crystal & space group & system & theory & remark & result \\
\hline
wurtzite CuH & - & - & r2SCAN meta-GGA & - & 1D u$_{rms}$(Cu) at 0 K 0.057 Å; 1D u$_{rms}$(H) at 0 K 0.130 Å \\
CoCuSb & P4/nmm & - & r2SCAN meta-GGA & - & Curie temperature T$_{C}$ 553 K; T$_{ord}$ (mean field) 796 K; Weiss constant θ 796 K; magnon bandwidth W 555 meV \\
zinc-blende CdSe & - & -1% biaxial strain in the (110) plane & GGA-PBEsol & - & minimum optical phonon frequency ω$_{min}$ at the Γ point (imaginary modes negative) 168.8 cm^-1 \\
AgCu$_{2}$SbS$_{4}$ & I$\bar{4}$2m & Si-on-Sb substitution (Si$_{\mathrm{Sb}}$), in the growth that favours it most & r²SCAN with HSE06 band edges & further charges may be stable & defect formation energy ΔH$_{D}$,q (q = -1, E$_{F}$ = E$_{V}$) 0.59 eV \\
CaTl$_{2}$Te$_{4}$ & Cccm & - & GGA-PBEsol & - & minimum optical phonon frequency ω$_{min}$ at the Γ point (imaginary modes negative) 12.19 cm^-1 \\
CoAuO$_{2}$ & P6$_{3}$/mmc & - & r²SCAN+U shifted to the HSE06 gap & - & refractive index extrapolated to infinite wavelength 3.27; high-frequency dielectric constant ε$_{∞}$ 10.7; n(589 nm) 4.23; long-wavelength Δn 0.462; optical anisotropy Δn (589 nm) 1.129; E$_{onset}$ (direct absorption, α = 1/μm) 2.32 eV \\
Nb$_{3}$Al$_{3}$C & Fd$\bar{3}$m & He at an interstitial site (He$_{\mathrm{i}}$) & r2SCAN meta-GGA & in a cell of 28 atoms & interstitial helium binding energy -3.62 eV; lattice volume expansion due to a single helium interstitial 3.3 Å³ \\
Li$_{2}$NaTaS$_{4}$ & P$\bar{4}$2m & +4.5% biaxial strain in the (001) plane, other dimensions held & r2SCAN meta-GGA & - & minimum optical phonon frequency ω$_{min}$ at the Γ point (imaginary modes negative) 66.84 cm^-1; mean high-frequency relative permittivity 2.488; long-wavelength index of refraction (isotropic average) 1.577; birefringence (n$_{e}$ − n$_{o}$) -0.071 \\